DFT results

Formula, Space group, Method, Result
monoclinic In3AlSbPAs2, "Cm, monoclinic", LDA, average volume per atom 27 Å^3/atom
Zr6VTe2, P-62m, r2SCAN, bulk elastic modulus 108 GPa
belloite (Cu(OH)Cl), -, r2SCAN+U+rVV10, ΔH_f -0.9 eV/atom
cubic TiV3N4, "Pm-3m, cubic", r2SCAN, average Ti Bader charge 1.94 e; average V Bader charge 1.67 e; average N Bader charge -1.74 e